orthorhombic SrCu2O3 [Cmmm]
functional: DFT (r2SCAN)
conventional cell volume: 158.2 Å³
number of formula units Z: 2

ilmenite-type ZnTiO3 [R-3]
functional: rigid-ion Morse (force field)
unit cell volume (hexagonal axes): 310.7 Å³
number of formula units Z: 6
volume per atom: 10.36 Å³

orthorhombic Li3Cu3Zn2Al6S14 [C222]
functional: hybrid DFT (HSE06)
cell volume: 1076 Å³
number of formula units Z: 2

ThCr2Si2-type LaCo2P2
functional: MACE-MPA-0 (machine-learned potential)
volume of the conventional unit cell: 160.3 Å³
number of formula units Z: 2